Calculated properties

PBE predicts that Pb<sub>2</sub>SnTiO<sub>6</sub> (P4mm) has a volume of the conventional unit cell of 147.2 Å³ and a number of formula units Z of 1.